Mg2Pt5Si3 (Cmc21) | r2SCAN meta-GGA | ⟨q_Bader⟩(Mg) 1.66 e | ⟨q_Bader⟩(Pt) -1.33 e | ⟨q_Bader⟩(Si) 1.11 e
Co2InSnO6 (R3), at 600 kelvin | r²SCAN+U | phonon thermal conductivity (κph) 6.0 W/mK | lattice thermal conductivity κ_pure of isotopically pure material 6.0 W/mK | lattice contribution to the thermal conductivity with 100 nm grains 3.9 W/mK | thermal diffusivity due to phonons 1.7 mm²/s | CV 3.51 MJ/(m³ K) | heat-capacity-weighted anharmonic linewidth (% of frequency) 2.8
Hf3GeO8 (I-42m), N on O's site, site 8i at 0.21 0.21 0.41 | r²SCAN with HSE06 band edges | photoluminescence linewidth at 300 K for recombination of a conduction-band electron with the defect in charge state 0 0.72 eV
NbCr3Ga2C2 (P3m1) | r2SCAN meta-GGA | N(EF) 0.26 per eV per atom